{"compound": "MgHgSe2", "space_group": "P-4m2", "method": "r²SCAN", "unit-cell volume [Å³]": 111.4, "number of formula units Z": 1, "volume per atom [Å³]": 27.84}
{"compound": "Sn6SiO8", "space_group": "F-43m", "method": "r2SCAN+rVV10", "unit-cell volume (60 atoms) [Å³]": 1088, "volume per atom [Å³]": 18.13}
{"compound": "NaAu2N (sodium gold nitride)", "space_group": "P4/mmm", "method": "MACE-MPA-0 (machine-learned potential)", "unit-cell volume (Z = 1) [Å³]": 88.17, "volume per atom [Å³]": 22.04}
{"compound": "Lu3ScIn2F14 (lutetium scandium indium fluoride)", "space_group": "Imm2", "method": "PBEsol", "unit-cell volume (40 atoms) [Å³]": 629.2}
{"compound": "Sr6MgAu2", "space_group": "Immm", "method": "r²SCAN", "unit-cell volume (36 atoms) [Å³]": 1385}
{"compound": "cubic perovskite lithium metatantalate", "method": "SOGGA", "unit-cell volume [Å³]": 60.57, "number of atoms in the cell": 5}
{"compound": "KCoO2 (potassium cobalt oxide)", "space_group": "I-42d", "method": "r2SCAN+U", "unit-cell volume [Å³]": 236.3, "number of formula units Z": 4, "volume per atom [Å³]": 14.77}
{"compound": "Ga3Sc2AlN6 (gallium scandium aluminum nitride)", "space_group": "P31m", "method": "MACE-MPA-0 (machine-learned potential)", "unit-cell volume (12 atoms) [Å³]": 148.3, "volume per atom [Å³]": 12.36}
{"compound": "Na2ZnF4", "space_group": "I4/mmm", "method": "PET-MAD-S 1.6 (machine-learned potential)", "unit-cell volume (Z = 2) [Å³]": 183.5}
{"compound": "Sn4S2TeSe", "space_group": "Pm", "method": "rVV10", "unit-cell volume (8 atoms) [Å³]": 232.9, "volume per atom [Å³]": 29.11}
{"compound": "SrPdCuZn", "space_group": "R3m", "method": "BLYP", "unit-cell volume (hexagonal axes, Z = 3) [Å³]": 278.1}
{"compound": "Al2Cu intermetallic", "space_group": "I4_1/amd", "method": "PBEsol", "unit-cell volume (12 atoms) [Å³]": 177.3}